With r²SCAN with HSE06 band edges, we obtain for ErS on 6H-SiC(000-1) (remark: this method failed its lab check; 4f levels left out) an electron barrier of 2.72 eV and a hole barrier of 0.19 eV.
Calculations on a (001) slab of CeCd [P4/mmm, No. 123] (outermost layer Cd, subsurface Ce and, on the other side, outermost layer Ce, subsurface Cd) with DFT (r2SCAN) yield a mean surface energy of 0.96 J/m² and a mean tensile surface stress averaged over directions of 0.8 N/m.
Calculations on NaBiHf2O6 [Imm2, No. 44] (+2% [001] uniaxial strain, lateral dimensions fixed) with hybrid DFT (HSE06) yield a lowest optical phonon at the zone centre (negative if imaginary) of 36.34 cm⁻¹.
Calculations on MgCd4Te5 [R3m] with r²SCAN+rVV10 and r²SCAN yield an elastic constant (C11) of 63.6 GPa, an elastic constant (C12) of 32.7 GPa, an elastic constant (C13) of 28.7 GPa, an elastic constant (C33) of 66.7 GPa, an elastic constant (C44) of 11.6 GPa and an elastic constant (C14) of -5.3 GPa.
Calculations on Zr on Y's site in KBaYSi2O7 [P21/c] with hybrid DFT (HSE06) yield a transition level above valence band (+1/0) of 5.65 eV and a transition level below conduction band (+1/0) of 0.84 eV.
Calculations on C10H7CuN7O [P-1, No. 2] with r²SCAN+rVV10 shifted to the HSE06 gap yield a refractive index at 589 nm (at 49° from b) of 1.56, a refractive index at 589 nm (at 39° from c) of 1.84 and a refractive index at 589 nm (at 47° from b) of 1.89.
Calculations on MgSc7In8Te16 [C2/m, No. 12] with DFT (r2SCAN) yield a net moment of 0.0 μB/atom.
With DFT (r2SCAN), we obtain for Y3Mg3Pd2Pt [P-62m, No. 189] a shear modulus of 22.6 GPa, a Young's modulus of 62.0 GPa, a Poisson ratio of 0.37, a density of 6.40 g/cm³, a hydrostatic bulk modulus of 80.2 GPa and a universal anisotropy index of 0.11.